{"formula": "rhombohedral Zr5S8", "sg": "R-3m", "xc": "r2SCAN", "remark": "has imaginary modes", "most imaginary phonon frequency [cm^-1]": -73, "ω_max [cm^-1]": 377}
{"formula": "InTe2", "sg": "C2/m", "xc": "r2SCAN+rVV10", "remark": "has imaginary modes", "most imaginary phonon frequency [cm^-1]": -26}
{"formula": "cubic K3FeF6", "sg": "Fm-3m", "xc": "r2SCAN+U", "remark": "has imaginary modes", "most imaginary phonon frequency [cm^-1]": -97, "ω_max [cm^-1]": 563, "frequency of the highest longitudinal optical (LO) mode at the Γ point [cm^-1]": 563}
{"formula": "hexagonal lanthanum trifluoride (LaF3)", "sg": "P63/mmc", "xc": "r2SCAN", "remark": "has imaginary modes", "most imaginary phonon frequency [cm^-1]": -104, "ω_max [cm^-1]": 462, "frequency of the highest longitudinal optical (LO) mode at the Γ point [cm^-1]": 462}
{"formula": "BaAg2IrF8", "sg": "P2/m", "xc": "r2SCAN", "remark": "has imaginary modes", "most imaginary phonon frequency [cm^-1]": -728}
{"formula": "orthorhombic BaLaMnSe3", "sg": "Cmcm", "xc": "r2SCAN+rVV10", "remark": "has imaginary modes", "most imaginary phonon frequency [cm^-1]": -26, "ω_max [cm^-1]": 226}
{"formula": "BiGaO3", "sg": "Pnma", "xc": "r2SCAN", "remark": "has imaginary modes", "most imaginary phonon frequency [cm^-1]": -58, "ω_max [cm^-1]": 654}
{"formula": "AgBiTe2", "sg": "R-3m", "xc": "r2SCAN+rVV10", "remark": "has imaginary modes", "most imaginary phonon frequency [cm^-1]": -30}
{"formula": "monoclinic HgGeSe", "sg": "C2/m", "xc": "r2SCAN+rVV10", "remark": "has imaginary modes", "most imaginary phonon frequency [cm^-1]": -26, "ω_max [cm^-1]": 242}
{"formula": "Ba2YBiO6", "sg": "Pn-3", "xc": "r2SCAN", "remark": "has imaginary modes", "most imaginary phonon frequency [cm^-1]": -72, "ω_max [cm^-1]": 706}
{"formula": "tetragonal Sr2ScO3Cl", "sg": "P4/nmm", "xc": "r2SCAN", "remark": "has imaginary modes", "most imaginary phonon frequency [cm^-1]": -61, "ω_max [cm^-1]": 719, "frequency of the highest longitudinal optical (LO) mode at the Γ point [cm^-1]": 716}
{"formula": "cubic In2SiF6", "sg": "Fm-3m", "xc": "r2SCAN", "remark": "has imaginary modes", "most imaginary phonon frequency [cm^-1]": -18, "ω_max [cm^-1]": 757, "frequency of the highest longitudinal optical (LO) mode at the Γ point [cm^-1]": 757}
{"formula": "hexagonal tin(IV) sulfide (SnS2)", "sg": "P63/mmc", "xc": "r2SCAN+rVV10", "remark": "has imaginary modes", "most imaginary phonon frequency [cm^-1]": -16, "ω_max [cm^-1]": 365}
{"formula": "orthorhombic K2CuSb", "sg": "Cmcm", "xc": "r2SCAN+rVV10", "remark": "has imaginary modes", "most imaginary phonon frequency [cm^-1]": -19, "ω_max [cm^-1]": 253, "frequency of the highest longitudinal optical (LO) mode at the Γ point [cm^-1]": 253}
{"formula": "orthorhombic Ba2Ag2ZnO2Se2", "sg": "Cmce", "xc": "r2SCAN", "remark": "has imaginary modes", "most imaginary phonon frequency [cm^-1]": -37, "ω_max [cm^-1]": 622, "frequency of the highest longitudinal optical (LO) mode at the Γ point [cm^-1]": 609}
{"formula": "monoclinic Y2GeRuO8", "sg": "C2", "xc": "r2SCAN", "remark": "has imaginary modes", "most imaginary phonon frequency [cm^-1]": -35, "ω_max [cm^-1]": 810, "frequency of the highest longitudinal optical (LO) mode at the Γ point [cm^-1]": 799}
{"formula": "orthorhombic AgTeF5", "sg": "Pnma", "xc": "r2SCAN+rVV10", "remark": "has imaginary modes", "most imaginary phonon frequency [cm^-1]": -19, "ω_max [cm^-1]": 607, "frequency of the highest longitudinal optical (LO) mode at the Γ point [cm^-1]": 607}
{"formula": "rhombohedral MgSn(SO4)3", "sg": "R3c", "xc": "r2SCAN", "remark": "has imaginary modes", "most imaginary phonon frequency [cm^-1]": -76, "ω_max [cm^-1]": 1382}
{"formula": "RhVO4", "sg": "I41md", "xc": "r2SCAN", "remark": "has imaginary modes", "most imaginary phonon frequency [cm^-1]": -148, "ω_max [cm^-1]": 811, "frequency of the highest longitudinal optical (LO) mode at the Γ point [cm^-1]": 811}
{"formula": "Na2CdSnS4", "sg": "I-4", "xc": "r2SCAN+rVV10", "remark": "has imaginary modes", "most imaginary phonon frequency [cm^-1]": -13, "ω_max [cm^-1]": 382, "frequency of the highest longitudinal optical (LO) mode at the Γ point [cm^-1]": 382}
{"formula": "BaSn(SO4)2", "sg": "P-3", "xc": "r2SCAN", "remark": "has imaginary modes", "most imaginary phonon frequency [cm^-1]": -58, "ω_max [cm^-1]": 1174, "frequency of the highest longitudinal optical (LO) mode at the Γ point [cm^-1]": 1170}
{"formula": "rhombohedral Ba3Sb2O8", "sg": "R-3m", "xc": "r2SCAN", "remark": "has imaginary modes", "most imaginary phonon frequency [cm^-1]": -54, "ω_max [cm^-1]": 813, "frequency of the highest longitudinal optical (LO) mode at the Γ point [cm^-1]": 813}